First-principles data

| Crystal | Symmetry | Method | Result |
|---|---|---|---|
| TiMnTe4 | P-3m1, #164 | rev-vdW-DF2 | V/N 25.7 Å³ per atom |
| SrScZn2Ga2 | P-3m1, #164 | PET-OMat-S (machine-learned potential) | frequency of the lowest Γ-point optical mode (negative values denote imaginary frequencies) 81.23 cm⁻¹ |